YMoC2 [Pnma] | DFT-r2SCAN | formation enthalpy: -0.36 eV per atom